Simulation summary

LiF (space group Fm-3m) by DFT-r2SCAN => cell volume V (Z = 4) 63.52 Å³
cubic rubidium hexaiodostannate(IV) by r²SCAN+rVV10 => cell volume V (36 atoms) 1523 Å³
BaFe2Ge2O8 (space group P-3c1) by PBE+U => cell volume V 447.2 Å³, number of formula units Z 2
InGaPAs (space group P3m1) by PET-MAD-S 1.6 (machine-learned potential) => cell volume V 193.9 Å³, number of formula units Z 2
Al2In2PAs3 (space group R3m) by DFT-PBE => cell volume V (hexagonal axes) 615.5 Å³, number of atoms in the cell 24, volume per atom 25.65 Å³
Nb5Si3 (space group I4/mcm) by DFT-r2SCAN => cell volume V (Z = 4) 515.2 Å³, volume per atom 16.10 Å³
NbPO4 (space group C2/c) by DFT-r2SCAN => cell volume V (24 atoms) 265.4 Å³
Pu2NaRbBr8 (space group P2/m) by r²SCAN+rVV10 => cell volume V 432.2 Å³, number of atoms in the cell 12
zinc germanium dinitride (space group P21/c) by PET-OMAD-S+D3(BJ) (machine-learned potential) => cell volume V 187.2 Å³, number of atoms in the cell 16, volume per atom 11.70 Å³
KHBr2 (space group P63/mmc) by DFT-PBEsol => cell volume V 286.6 Å³, number of atoms in the cell 8
AgCoTe4 (space group P2/m) by DFT (LDA) => cell volume V (6 atoms) 144.0 Å³, volume per atom 23.99 Å³
NbFePb2O6 (space group P4/mmm) by DFT-PBEsol => cell volume V (Z = 1) 123.7 Å³